{"compound": "Ru2HfSi", "space_group": "Fm-3m", "method": "r2SCAN", "energy above hull [meV/atom]": 0.0, "cohesive energy [eV/atom]": 6.75, "density [g/cm³]": 11.69, "formation energy with spin-orbit coupling [eV/atom]": -0.847}
{"compound": "TiCr5La5BaO18", "space_group": "P3, trigonal", "method": "r2SCAN+U", "energy above hull [meV/atom]": 10, "density [g/cm³]": 6.63}
{"compound": "AgAsO2", "space_group": "C2, monoclinic", "method": "r2SCAN", "energy above hull [meV/atom]": 53, "cohesive energy [eV/atom]": 3.74, "density [g/cm³]": 5.35}
{"compound": "YSiF7", "space_group": "P21/c, monoclinic", "method": "r2SCAN", "energy above hull [meV/atom]": 0.0, "cohesive energy [eV/atom]": 5.56, "density [g/cm³]": 3.79}
{"compound": "RhRb2F6", "space_group": "P-3m1, trigonal", "method": "r2SCAN", "energy above hull [meV/atom]": 0.0, "cohesive energy [eV/atom]": 3.82, "density [g/cm³]": 4.45}
{"compound": "TcAgLi2Cl8", "space_group": "C2/m, monoclinic", "method": "r2SCAN", "energy above hull [meV/atom]": 41, "cohesive energy [eV/atom]": 3.11, "density [g/cm³]": 2.95}
{"compound": "NiAgCsCl6", "space_group": "P312, trigonal", "method": "r2SCAN+U+rVV10", "energy above hull [meV/atom]": 113, "density [g/cm³]": 3.15}
{"compound": "Sr2HfSe4", "space_group": "Pbam", "method": "r2SCAN+rVV10", "energy above hull [meV/atom]": 39, "cohesive energy [eV/atom]": 5.04, "density [g/cm³]": 5.70, "formation energy with spin-orbit coupling [eV/atom]": -1.986}
{"compound": "Rb2PdF5", "space_group": "P4/mmm", "method": "r2SCAN", "energy above hull [meV/atom]": 2, "cohesive energy [eV/atom]": 3.60, "density [g/cm³]": 4.00}
{"compound": "InAuRbCl6", "space_group": "C2, monoclinic", "method": "r2SCAN+rVV10", "energy above hull [meV/atom]": 87, "cohesive energy [eV/atom]": 2.95, "density [g/cm³]": 3.74, "formation energy with spin-orbit coupling [eV/atom]": -1.268}
{"compound": "CmS2", "space_group": "P21/c, monoclinic", "method": "r2SCAN", "energy above hull [meV/atom]": 2, "cohesive energy [eV/atom]": 5.14, "density [g/cm³]": 8.07, "net moment [μB per formula unit]": 0.00, "formation energy with spin-orbit coupling [eV/atom]": -1.887}
{"compound": "C4H5N5O2", "space_group": "P21/c, monoclinic", "method": "r2SCAN+rVV10", "energy above hull [meV/atom]": 227, "cohesive energy [eV/atom]": 4.76, "density [g/cm³]": 1.68}
{"compound": "Sr6Y2Ga4O15", "space_group": "C2", "method": "r2SCAN", "energy above hull [meV/atom]": 0.0, "cohesive energy [eV/atom]": 5.60, "density [g/cm³]": 5.05}
{"compound": "AmKPO4", "space_group": "Pnma, orthorhombic", "method": "r2SCAN", "energy above hull [meV/atom]": 31, "cohesive energy [eV/atom]": 5.29, "density [g/cm³]": 6.28, "formation energy with spin-orbit coupling [eV/atom]": -2.701}
{"compound": "RuRhBaO6", "space_group": "P312, trigonal", "method": "r2SCAN", "energy above hull [meV/atom]": 21, "cohesive energy [eV/atom]": 4.93, "density [g/cm³]": 5.44}
{"compound": "GaBa2LiS4", "space_group": "P21/m, monoclinic", "method": "r2SCAN+rVV10", "energy above hull [meV/atom]": 0.0, "cohesive energy [eV/atom]": 4.53, "density [g/cm³]": 4.03}